{"formula": "amorphous germanium-silicon-sulfur (31 at.% Ge, 7 at.% Si and 62 at.% S)", "xc": "HSE06 hybrid DFT", "remark": "a learned potential made the glass", "calculated band gap (tail states excluded) [eV]": 2.848}
{"formula": "amorphous silicon-arsenic-antimony-tellurium-selenium (16 at.% Si, 23 at.% As, 12 at.% Sb, 44.1 at.% Te and 4.9 at.% Se)", "xc": "HSE06 hybrid DFT", "remark": "a learned potential made the glass", "calculated band gap (tail states excluded) [eV]": 1.616}
{"formula": "amorphous As35Sb17Te48", "xc": "HSE06 hybrid DFT", "remark": "a learned potential made the glass", "calculated band gap (tail states excluded) [eV]": 1.287}